First-principles data

| Crystal | Space group | Functional | Result |
|---|---|---|---|
| Pt2GeSi | Pmn21 | PET-OMat-S (machine-learned potential) | unit cell volume (8 atoms) 128.5 Å³ |
| Mo2S2SeTe5W2 | Cm | HSE06+D3 | unit cell volume 552.9 Å³; number of formula units Z 2 |
| Ir2LaYZn | Pmmn | BEEF-vdW | unit cell volume 431.3 Å³; number of formula units Z 4 |
| HfMoN2 | P-6m2 | DFT (PBEsol) | unit cell volume 42.34 Å³; number of atoms in the cell 4 |
| C4O4Ru | Ibam | r2SCAN+rVV10 | unit cell volume (36 atoms) 541.4 Å³ |
| Ru2ScTi | P4/mmm | DFT (PBE) | unit cell volume (Z = 1) 61.94 Å³ |
| AgMnTe3 | R-3 | r2SCAN+rVV10 | unit cell volume (hexagonal axes) 788.1 Å³; number of atoms in the cell 30; volume per atom 26.27 Å³ |
| LiAg2 | P-62m | DFT (PBE) | unit cell volume 150.1 Å³; number of formula units Z 3; volume per atom 16.68 Å³ |
| AgRuTe4 | P2/m | r2SCAN meta-GGA | unit cell volume (Z = 1) 163.6 Å³; volume per atom 27.26 Å³ |
| aurostibite (AuSb2) | - | DFT (PBEsol) | unit cell volume (Z = 4) 296.9 Å³ |
| CaCrP2Ru | I-4m2 | r2SCAN meta-GGA | unit cell volume (10 atoms) 159.8 Å³ |
| BaCaGe3 | Cmcm | r2SCAN meta-GGA | unit cell volume 546.4 Å³; number of formula units Z 4 |
| AlFe3Mn | P21/c | r2SCAN meta-GGA | unit cell volume 251.8 Å³; number of formula units Z 4 |
| Cu2Sc3Zn3 | P-62m | DFT (PBEsol) | unit cell volume 133.8 Å³; number of atoms in the cell 8; volume per atom 16.73 Å³ |
| O6Sn5Zn | P4mm | rev-vdW-DF2 | unit cell volume 213.1 Å³; number of atoms in the cell 12; volume per atom 17.76 Å³ |
| B2 CuY | - | MACE-MPA-0 (machine-learned potential) | unit cell volume (2 atoms) 42.69 Å³ |
| full-Heusler HfNi2Sn | Fm-3m | DFT (PBE) | unit cell volume (16 atoms) 248.5 Å³ |
| CuTe | R-3m | r2SCAN+D4 | unit cell volume (hexagonal axes) 562.6 Å³; number of formula units Z 12 |
| Ruddlesden-Popper O4SnSr2 | I4/mmm | B3LYP | unit cell volume (Z = 2) 212.8 Å³ |
| C2CrMoNbV | P4mm | SevenNet-0 (machine-learned potential) | unit cell volume 68.67 Å³; number of formula units Z 1 |
| O3PbTe | P21/m | r2SCAN meta-GGA | unit cell volume (10 atoms) 176.8 Å³ |
| Al3InAsBi3 | Pmm2 | HSE06 hybrid DFT | unit cell volume (8 atoms) 247.8 Å³ |
| GeLi2Te3 | Imm2 | TPSS | unit cell volume (12 atoms) 370.1 Å³ |
| O7Ta2Th | C2/m | r2SCAN meta-GGA | unit cell volume 500.0 Å³; number of formula units Z 4; volume per atom 12.50 Å³ |